r2SCAN gives Na2CdZnP2 [P-6m2] a unit-cell volume (6 atoms) of 127.8 Å³.

GFN1-xTB (tight binding) predicts that Ge5Si [P3m1] has a unit-cell volume of 143.7 Å³, a number of atoms in the cell of 6 and a volume per atom of 23.95 Å³.

r2SCAN+rVV10 predicts that Sc4SiS2 [Cmcm] has a unit-cell volume (Z = 4) of 535.6 Å³.

PET-OMAD-S (machine-learned potential) gives chalcopyrite CuGaSe2 [I-42d] a unit-cell volume of 343.8 Å³ and a number of formula units Z of 4.